Simulation summary

| Compound | Symmetry | Method | Result |
|---|---|---|---|
| Mo3 Ta1 | No. 225 | HSE | cell volume V 255.1 Å³; number of atoms in the cell 16 |
| Al2 Nb2 Ta1 W3 | No. 5 | GGA-PBEsol | cell volume V 257.1 Å³; number of formula units Z 2 |
| HfPtIn5 | P4/mmm | MS-B86bl | cell volume V 154.4 Å³; number of atoms in the cell 7 |
| In2AlNSb2 | P3m1 | GGA-PBEsol | cell volume V 153.2 Å³; number of atoms in the cell 6 |